First-principles data

crystal  space group  system  functional  result
TiSnO4  Cm, monoclinic  vacancy on the Ti sublattice, Wyckoff position 2a (0, 0, 0)  HSE06  transition level above valence band (+1/-1) 1.21 eV; transition level below conduction band (+1/-1) 2.46 eV
AgPbAsS3  P21/c  Ge on As's site  HSE06  transition level above valence band (+1/-1) 0.67 eV; transition level below conduction band (+1/-1) 1.41 eV
Mg2In2Se5  P-3m1, trigonal  antisite Mg on the In sublattice  r2SCAN+rVV10 with HSE06 band edges  transition level above valence band (0/-1) 0.47 eV; transition level below conduction band (0/-1) 0.98 eV